DFT results

Task: estimate the r²SCAN result for SmCuP2 (space group I4/mmm).
Answer: states at the Fermi level per eV per atom of its element (Sm 5d) 0.13, states at the Fermi level per eV per atom of its element (Cu 3d) 0.10 and states at the Fermi level per eV per atom of its element (P 3p) 0.23

Task: estimate the r²SCAN result for ScCoGa2 (space group Cmcm).
Answer: states at the Fermi level per eV per atom of its element (Sc 3d) 0.80, states at the Fermi level per eV per atom of its element (Co 3d) 1.16, states at the Fermi level per eV per atom of its element (Ga 4s) 0.033 and states at the Fermi level per eV per atom of its element (Ga 4p) 0.35

Task: estimate the r²SCAN result for Ag3SeS (space group C2/m).
Answer: states at the Fermi level per eV per atom of its element (Ag 4d) 0.15, states at the Fermi level per eV per atom of its element (Se 4p) 0.67 and states at the Fermi level per eV per atom of its element (S 3p) 0.46

Q: What does r²SCAN give for BaCu3Zn2 (space group Cmcm)?
A: The states at the Fermi level per eV per atom of its element (Ba 5d) is 0.82, the states at the Fermi level per eV per atom of its element (Cu 3d) is 0.078 and the states at the Fermi level per eV per atom of its element (Zn 3d) is 0.009.